First-principles data

When hole-type charge carriers in trigonal calcium zinc antimonide CaZn2Sb2 [No. 164] is calculated with HSE06 with spin–orbit coupling, the S (900 K, doping 1e+18 cm⁻³) is -81 μV K⁻¹, the S (900 K, doping 1e+19 cm⁻³) is 88 μV K⁻¹ and the S (900 K, doping 1e+20 cm⁻³) is 140 μV K⁻¹.